- tetragonal Sr₂MgMoO₆: r2SCAN meta-GGA unit cell volume 246.0 Å³, number of formula units Z 2
- In₅N₃Sb₂ (R3̄m, No. 166): GGA-PBEsol cell volume V (hexagonal axes, Z = 3) 545.8 Å³, volume per atom 18.19 Å³
- AlB2-type LuB₂ (P6/mmm, No. 191): GGA-PBEsol unit cell volume (3 atoms) 32.74 Å³
- Mg₂Ti₃O₈ (C2/m, No. 12): r2SCAN meta-GGA cell volume (26 atoms) 281.8 Å³, volume per atom 10.84 Å³
- Ge₄SnSTe₄ (R3̄m, No. 166): GGA-PBEsol cell volume V (hexagonal axes) 756.4 Å³, number of formula units Z 3
- ZrAsTe (Immm, No. 71): vdW-DF3-opt2 unit cell volume 272.3 Å³, number of formula units Z 4
- Ca₃PdZn (P2₁/m, No. 11): r2SCAN meta-GGA cell volume V (Z = 2) 273.5 Å³
- CuGa2O4 (Cmmm): r2SCAN meta-GGA unit-cell volume (14 atoms) 137.3 Å³
- Mg₃Y₃RhAgZn (P6̄, No. 174): vdW-DF3-opt2 unit cell volume 197.2 Å³, number of formula units Z 1
- Ag₆ZnSi (Pmm2, No. 25): GGA-PBE unit cell volume 136.8 Å³, number of atoms in the cell 8
- Ba₂Pd₆CuP (R3̄m, No. 166): PET-OMat-S (machine-learned potential) volume of the conventional unit cell (hexagonal axes, 30 atoms) 637.4 Å³
- Ta₂Co (I4/mcm, No. 140): r2SCAN meta-GGA volume of the conventional unit cell 183.9 Å³, number of atoms in the cell 12, volume per atom 15.32 Å³
- BaAu₃Ga (I4mm, No. 107): r2SCAN meta-GGA unit cell volume (Z = 2) 235.9 Å³
- Pa8TiS17 (C2/m): r2SCAN meta-GGA unit cell volume 1167 Å³, number of atoms in the cell 52
- Ba₂OTe (P3m1, No. 156): SevenNet-0 (machine-learned potential) conventional cell volume 166.0 Å³, number of formula units Z 1
- Zn₂SeBr₂ (I4̄m2, No. 119): HSE06+D3 volume of the conventional unit cell 257.8 Å³, number of atoms in the cell 10
- Sc2CdO4 (R3m): r2SCAN-L cell volume V (hexagonal axes, Z = 3) 281.4 Å³
- FeSi-type CoSi: PET-OMAD-S (machine-learned potential) unit cell volume 84.30 Å³, number of atoms in the cell 8
- BaY₂Zr (P6̄m2, No. 187): GGA-PBE unit cell volume (4 atoms) 136.8 Å³, volume per atom 34.19 Å³
- MgPt2Ga (Fm-3m): r2SCAN meta-GGA unit cell volume 239.8 Å³, number of formula units Z 4, volume per atom 14.99 Å³
- Rh₃VAs₄ (Pm, No. 6): HSE06 hybrid DFT volume of the conventional unit cell 123.5 Å³, number of formula units Z 1, volume per atom 15.44 Å³
- BiSb₃Te₆ (Pm, No. 6): PET-OMat-S+D3(BJ) (machine-learned potential) volume of the conventional unit cell 324.6 Å³, number of formula units Z 1
- TlTaS₃ (Pnma, No. 62): MACE-MPA-0 (machine-learned potential) (remark: doubtful: it relaxed to a cell whose proportions differ from the given one's by over 8%) cell volume V 481.8 Å³, number of formula units Z 4, volume per atom 24.09 Å³
- Ca2RuZn6 (P-3m1): PET-OMAD-S (machine-learned potential) cell volume (9 atoms) 157.2 Å³